Simulation summary

| crystal | symmetry | functional | energy above hull [meV/atom] | cohesive energy [eV/atom] | density [g/cm³] |
|---|---|---|---|---|---|
| GeAs4S8 | F-43m | r2SCAN meta-GGA | 93 | 3.13 | 3.53 |